1. rhombohedral Co₂PF (space group #166): CHGNet 0.3.0 (machine-learned potential) (remark: doubtful: it relaxed to a cell whose proportions differ from the given one's by over 8%) unit cell volume (hexagonal axes) 131.8 Å³, number of atoms in the cell 12, volume per atom 10.99 Å³
2. Al16P8I13Br11 (space group P1): r2SCAN unit cell volume 1488 Å³, number of atoms in the cell 48, volume per atom 30.99 Å³